Computed values

potassium hexafluoroiridate(V) (R-3m) by WC → unit cell volume (hexagonal axes) 376.3 Å³, number of formula units Z 3, volume per atom 15.68 Å³
Cu1 Gd1 Si1 (P6_3/mmc) by r2SCAN meta-GGA → unit cell volume (Z = 2) 114.4 Å³
Co17 H3 Y2 (R-3m) by r2SCAN meta-GGA → unit cell volume (hexagonal axes, 66 atoms) 726.0 Å³
Ge3 Hf1 O8 (P2/c) by r2SCAN meta-GGA → unit cell volume 232.8 Å³, number of formula units Z 2
O2 Pb1 Sr1 (P4/mmm) by SCAN → unit cell volume 69.45 Å³, number of atoms in the cell 4, volume per atom 17.36 Å³
K1 P3 Si2 (C2/c) by DFT (PBE) → unit cell volume (96 atoms) 2215 Å³, volume per atom 23.07 Å³
Sr2Hg2CTe (P-6) by DFT (PBE) → unit cell volume 491.8 Å³, number of atoms in the cell 18
wurtzite cadmium telluride by optB88-vdW → unit cell volume 146.3 Å³, number of formula units Z 2
NaAgTlPO4 (I-4) by MACE-MPA-0 (machine-learned potential) → unit cell volume 249.8 Å³, number of atoms in the cell 16, volume per atom 15.62 Å³
Al5 Ni1 Pd1 Sr1 (Imm2) by r2SCAN+rVV10 → unit cell volume (16 atoms) 288.1 Å³
Rb2InLuS4 (P2/m) by r2SCAN meta-GGA → unit cell volume 206.9 Å³, number of atoms in the cell 8, volume per atom 25.86 Å³
Pb3Zn2SeSTe3 (Cm) by MACE-MPA-0 (machine-learned potential) → unit cell volume 666.1 Å³, number of formula units Z 2
Sc11Mg9Rh4 (Cmmm) by r2SCAN meta-GGA → unit cell volume 1015 Å³, number of formula units Z 2
Hf3 Pt2 Zr2 (C2/m) by r2SCAN meta-GGA → unit cell volume 294.1 Å³, number of formula units Z 2
Mg3 O8 Sb2 (R-3m) by SevenNet-l3i5 (machine-learned potential) → unit cell volume (hexagonal axes, Z = 3) 480.6 Å³, volume per atom 12.32 Å³
rock-salt TiN (Fm-3m) by r2SCAN meta-GGA → unit cell volume (8 atoms) 75.76 Å³, volume per atom 9.470 Å³
O6 Sn1 Sr2 Zr1 (I4/m) by DFT (PBEsol) → unit cell volume (Z = 2) 269.3 Å³
Al4 Fe2 Mn1 (R-3m) by DFT (PBEsol) (remark: not the ground state) → unit cell volume (hexagonal axes, Z = 3) 276.6 Å³
YAlO3 (Pmc21) by SevenNet-l3i5 (machine-learned potential) → unit cell volume (10 atoms) 113.0 Å³
L12 MnPd3 (Pm-3m) by DFT (PBEsol) → unit cell volume (4 atoms) 57.46 Å³, volume per atom 14.36 Å³
HfFePtSi2 (I-4m2) by DFT (PBEsol) → unit cell volume 143.5 Å³, number of formula units Z 2
Rb5AgO2Te (P4/mmm) by MACE-MPA-0 (machine-learned potential) → unit cell volume (9 atoms) 313.3 Å³, volume per atom 34.81 Å³
Hf1 S6 Zr3 (C2/m) by SevenNet-l3i5 (machine-learned potential) → unit cell volume 408.2 Å³, number of formula units Z 2
Ba2LaTaO6 (R-3) by DFT (PBEsol) → unit cell volume (hexagonal axes) 479.9 Å³, number of atoms in the cell 30, volume per atom 16.00 Å³
Cd2PCl2 (P21/c) by r2SCAN+rVV10 → unit cell volume (Z = 4) 476.0 Å³
Cu1 S3 Se1 (P-1) by r2SCAN+rVV10 → unit cell volume 1696 Å³, number of formula units Z 16
Br2 Mg4 N1 Sb1 (I-4m2) by PET-OMAD-S (machine-learned potential) → unit cell volume (16 atoms) 332.2 Å³
B4 Mn3 Mo1 (Pm) by DFT (PBE) → unit cell volume (Z = 1) 71.76 Å³
Ga2 Ni1 Ru1 Sr1 (I-4m2) by r2SCAN meta-GGA → unit cell volume 187.7 Å³, number of formula units Z 2
rock-salt PbTe (Fm-3m) by GFN1-xTB (tight binding) → unit cell volume 241.2 Å³, number of atoms in the cell 8, volume per atom 30.15 Å³
C1 In1 Ti1 V1 (P-6m2) by HSE06 hybrid DFT → unit cell volume 111.9 Å³, number of formula units Z 2, volume per atom 13.99 Å³
Ni2 Si3 Zr3 (Cmcm) by r2SCAN meta-GGA → unit cell volume 497.9 Å³, number of formula units Z 4, volume per atom 15.56 Å³